Simulation summary

Q: What does WC give for P on the O site (P_O) (site 1 of 2) in NbO8Rb3 [I-42m, No. 121] (substitution level 1/16)?
A: The net spin magnetisation per cell is 1 μB and the maximum local spin moment is 0.257 μB.

Q: What does r2SCAN give for C on the N site (C_N) (site 2 of 2) in β-N4Si3 [P63/m, No. 176] (substitution level 1/16)?
A: The net spin magnetisation per cell is 0.999 μB and the maximum local spin moment is 0.387 μB.

Q: What does WC give for a neutral Sn vacancy in Zn2SnGeO6 [R3] (40-atom cell)?
A: The net spin magnetisation per cell is 4 μB and the maximum local spin moment is 0.408 μB.

Task: estimate the RPBE result for F on the O site (F_O) (next to 1 Hf and 1 Zr) in Ba2HfO6Zr [P4/mmm, No. 123] (with 16.7% fluorine) (remark: doubtful: the moment doesn't fit the electron count, so bands are partly filled on this k-mesh).
Answer: net spin magnetisation per cell 0.520 μB and maximum local spin moment 0.260 μB

Task: estimate the PBE result for Nb substituting for Zr (site 2 of 2) in HfZr3O8 [Amm2] (1 in 6).
Answer: net spin magnetisation per cell 0.999 μB and maximum local spin moment 0.734 μB

Q: What does r2SCAN give for a neutral Cu vacancy defect (Vac_Cu) in 3R-CuLaO2 ((0001) biaxial strain ε = -1.5% (indexed on the ordered crystal's axes), 28 atoms per cell)?
A: The net spin magnetisation per cell is 1 μB and the maximum local spin moment is 0.101 μB.

Task: estimate the PBE+U result for Sb substituting for Mn in CsRbMnF6 [F-43m] (1 in 4).
Answer: net spin magnetisation per cell 10 μB and maximum local spin moment 3.276 μB

Q: What does PBEsol give for Cd on the Ga site (Cd_Ga) in Cu2GaO4Sc [P-3m1, No. 164] (substitution level 1/4)?
A: The net spin magnetisation per cell is 1 μB and the maximum local spin moment is 0.093 μB.

Task: estimate the PBE+D3(BJ) result for a neutral Cu vacancy defect (Vac_Cu) (site 1 of 2) in AlCu2GaS4 [I-4, No. 82] (+2.25% biaxial strain in the (001) plane, 32-atom supercell) (remark: doubtful).
Answer: net spin magnetisation per cell 0.924 μB

Task: estimate the PBEsol result for neutral interstitial Se (Se_i) in CrCuHfSe4 [P2/m, No. 10] (calculated in a cell of 28 atoms) (remark: doubtful: the moment doesn't fit the electron count, so bands are partly filled on this k-mesh).
Answer: net spin magnetisation per cell 11.19 μB and maximum local spin moment 2.727 μB

Task: estimate the PBEsol result for Hf on the Sc site (Hf_Sc) in CoH5LiSc [P4/nmm, No. 129] (substitution level 1/4) (remark: doubtful).
Answer: net spin magnetisation per cell 0.436 μB and maximum local spin moment 0.065 μB

Q: What does LDA give for a neutral Sb vacancy defect (Vac_Sb) (next to 3 Al and 1 Ga) in Al2GaSb3 [P3m1, No. 156] (calculated in a cell of 24 atoms) (remark: doubtful)?
A: The net spin magnetisation per cell is 0.004 μB and the maximum local spin moment is 0.001 μB.